DFT results

Pt(111) coating on SiO2(110) (rutile type) by r2SCAN+rVV10 with HSE06 band edges -> Φ_Bn 4.48 eV; vs lab value: Pt on SiO2 (amorphous): Schottky barrier for electrons 4.18 eV (film, 298 K, photoemission)
o'-P2O5 by r2SCAN and r2SCAN+rVV10 -> ε_∞ 2.63, ionic part of the relative permittivity 3.01, refr. index 1.62, double refraction 0.027, reflectance in the transparent region below the gap 0.056, electronic polarizability 6.67 Å³ per formula unit; vs lab value: refractive index 1.545 (orthorhombic, form of density 3.0 g/cm3); P2O5 (orthorhombic (metastable), Fdd2): size of the birefringence 0.044
KMnBi in P4/nmm by r2SCAN+rVV10 -> m_e* (DOS) 0.16 mₑ, N_c at 300 K 1.6e+18 cm⁻³, gap to the next-higher conduction band in the same spin channel 0.50 eV, effective hole mass 0.67 mₑ, hole DOS effective mass 3.7 mₑ, effective density of states for holes at T = 300 K 1.8e+20 cm⁻³
amorphous Si78Al22 oxynitride with 70% N by r²SCAN (remark: a learned potential made the glass) -> static relative permittivity 7.719
Cu3ScTe3 in R-3 by r²SCAN -> Sc 3d electron count per atom (filled states) 1.8, occupied Sc 3d band center relative to the valence band maximum -2.85 eV, Cu 3d electron count per atom (filled states) 9.8, occupied Cu 3d band center relative to the valence band maximum -2.83 eV, Te 5s electron count per atom (filled states) 1.8, occupied Te 5s band center relative to the valence band maximum -12.15 eV
La2Zn2Sn in P4/mbm by r²SCAN -> reflectance at a wavelength of 450 nm 54 %, reflectance at a wavelength of 550 nm 62 %, reflectance at a wavelength of 633 nm 62 %, reflectance at a wavelength of 650 nm 61 %
Sc2Si in P4/nmm by r²SCAN -> d_NN(Sc–Si) 2.79 Å
CaZnBr2 in R-3m by PET-OMAD-S (machine-learned potential) (remark: without LO-TO splitting) -> ω_max(Γ) 238 cm^-1
Ta2Pd3Se8 in Pbam, interstitial selenium by r2SCAN with HSE06 band edges -> ε(2+/+) − E_v 0.05 eV, E_c − ε(2+/+) 1.19 eV, ε(+/0) − E_v 0.10 eV, E_c − ε(+/0) 1.13 eV
BaAg2GeS3Se in P21, -3% biaxial strain parallel to (100) by HSE -> theoretical minimum direct band gap 1.611 eV, E(ε) − E(0) 8.353 meV/atom, mean in-plane stress σ_∥ (positive = tensile) -1.800 GPa
LaAlGe2 in Cmcm by r²SCAN -> La 5d electron count per atom (filled states) 2.0, DOS-weighted average of E − E_F over occupied La 5d states -2.84 eV, La 4f electron count per atom (filled states) 0.2, DOS-weighted average of E − E_F over occupied La 4f states -1.54 eV, Al 3p electron count per atom (filled states) 2.0, DOS-weighted average of E − E_F over occupied Al 3p states -4.65 eV
Hf2ZnN in P63/mmc by r²SCAN -> net magnetization 0.00 Bohr magnetons per atom